Pb₄Zn₃Se₇ (R3m, no. 160) / PET-OMAD-S (machine-learned potential) / volume of the conventional unit cell (hexagonal axes, 42 atoms) 993.3 Å³ / volume per atom 23.65 Å³
K₂Ag₂TiTe₄ (P4₂/mcm, no. 132) / GGA-PBEsol / volume of the conventional unit cell (18 atoms) 568.7 Å³
KInSi₂O₆ (C2/c, no. 15) / r2SCAN meta-GGA / volume of the conventional unit cell 493.2 Å³ / number of atoms in the cell 40 / volume per atom 12.33 Å³
SnB₄O₇ (Pmn2₁, no. 31) / HSE06 hybrid DFT / volume of the conventional unit cell (24 atoms) 204.7 Å³
TlSrCeCl₆ (P-31c, no. 163) / r²SCAN+U / volume of the conventional unit cell 634.0 Å³ / number of formula units Z 2
ZrTi₂V₆Mn₃ (Immm, no. 71) / mBEEF / volume of the conventional unit cell (Z = 2) 325.8 Å³
YTi₃ (P6₃/mmc, no. 194) / HSE06 hybrid DFT / volume of the conventional unit cell 165.3 Å³ / number of formula units Z 2
BaMgBiI (P-3m1) / optB88-vdW / volume of the conventional unit cell (Z = 2) 322.0 Å³
TmPt₂Si (Pnma, no. 62) / r2SCAN meta-GGA / volume of the conventional unit cell (Z = 4) 271.5 Å³
NbNiGe (Pnma, no. 62) / r²SCAN+rVV10 / volume of the conventional unit cell (Z = 4) 168.2 Å³
LiNiP3O9 (R3) / GGA-PBE / volume of the conventional unit cell (hexagonal axes) 622.1 Å³ / number of atoms in the cell 42
Na₅LiO₂Se (P4/mmm, no. 123) / r2SCAN meta-GGA / volume of the conventional unit cell 171.3 Å³ / number of atoms in the cell 9 / volume per atom 19.03 Å³